{"compound": "a-Se0.87Ge0.13", "method": "r2SCAN+rVV10", "remark": "a learned potential made the glass", "dens. [g cm⁻³]": 4.19}